First-principles data

rhombohedral Ag1 Ba2 I1 O2 (R-3m, rhombohedral)
functional: PBEsol+U
conventional cell volume (hexagonal axes): 496.4 Å³
number of formula units Z: 3

ThCr2Si2-type BaRh$_2$As$_2$ (I4/mmm, tetragonal)
functional: GGA-PBEsol
volume of the unit cell: 207.8 Å³
number of formula units Z: 2

monoclinic Al1 In2 N6 Sc3 (Pm, monoclinic)
functional: GGA-PBEsol
unit-cell volume: 134.6 Å³
number of atoms in the cell: 12

SnZn5S6 (P3m1)
functional: PBE+D3
unit cell volume (Z = 1): 255.6 Å³

orthorhombic Mo2 Nb1 Re1 Se8 (Imm2, orthorhombic)
functional: optB88-vdW
unit-cell volume (24 atoms): 517.6 Å³

monoclinic Cr1 F5 Zn1 (C2/c, monoclinic)
functional: r2SCAN+U
cell volume: 339.6 Å³
number of atoms in the cell: 28
volume per atom: 12.13 Å³

rhombohedral Al2 As3 Ga3 Sb2 (R3m, rhombohedral)
functional: GGA-PBE
unit cell volume (hexagonal axes): 785.5 Å³
number of formula units Z: 3

monoclinic AlTaO$_4$ (aluminum tantalate) (Pc, monoclinic)
functional: MACE-MPA-0 (machine-learned potential)
remark: doubtful: it relaxed to a cell whose proportions differ from the given one's by over 8%
unit-cell volume: 125.0 Å³
number of atoms in the cell: 12
volume per atom: 10.42 Å³

cubic F1 Li3 S1 (Pm-3m, cubic)
functional: r²SCAN
cell volume (5 atoms): 56.70 Å³

anti-Ruddlesden–Popper Ca$_4$Bi$_2$O
functional: r²SCAN
unit cell volume (Z = 2): 371.8 Å³
volume per atom: 26.55 Å³

Na3Sn (I4/mmm)
functional: r²SCAN
volume of the unit cell (8 atoms): 220.6 Å³

OsNbO4 (Pca21)
functional: r²SCAN
unit cell volume: 267.1 Å³
number of formula units Z: 4

HfZrVSe6 (P3m1)
functional: PBE+D3(BJ)
conventional cell volume: 199.8 Å³
number of formula units Z: 1
volume per atom: 22.20 Å³

trigonal Ba2 Pt1 (P-3m1, trigonal)
functional: r²SCAN
unit cell volume (Z = 1): 138.4 Å³
volume per atom: 46.13 Å³

AlGaP2 (P-4m2)
functional: GGA-PBE
unit-cell volume (4 atoms): 83.46 Å³

CrPtTe4 (P-3m1)
functional: GGA-PBEsol
unit cell volume (6 atoms): 146.8 Å³